Computed values

* Sc$_{6}$CoSb$_{2}$ [P-62m]: r²SCAN lightness (L*) 71, color coordinate a* 3, b* (CIELAB color) 3, colour coordinate C* (CIELAB) 4
* Y$_{2}$ScAgO [P4/mmm]: r²SCAN lightness (L*) 78, color coordinate a* -9, b* (CIELAB color) 4, colour coordinate C* (CIELAB) 10
* Sc$_{2}$Pt$_{2}$GaGe$_{3}$ [Cm]: r²SCAN lightness (L*) 78, color coordinate a* -1, b* (CIELAB color) 2, colour coordinate C* (CIELAB) 2
* BaPtAl$_{3}$ [I4mm]: r²SCAN lightness (L*) 82, color coordinate a* 2, b* (CIELAB color) 11, colour coordinate C* (CIELAB) 11
* Au3Ga [Imm2]: r²SCAN lightness (L*) 86, color coordinate a* 1, b* (CIELAB color) 8, colour coordinate C* (CIELAB) 8
* Pd$_{4}$BiAs$_{2}$ [P4$_{2}$/mnm]: r²SCAN lightness (L*) 81, color coordinate a* 1, b* (CIELAB color) 7, colour coordinate C* (CIELAB) 7
* La2MgPd4Si3 [P-4m2]: r²SCAN lightness (L*) 75, color coordinate a* -1, b* (CIELAB color) 5, colour coordinate C* (CIELAB) 5
* Nb2MoRh9 [P4/mmm]: r²SCAN lightness (L*) 86, color coordinate a* -1, b* (CIELAB color) -1, colour coordinate C* (CIELAB) 2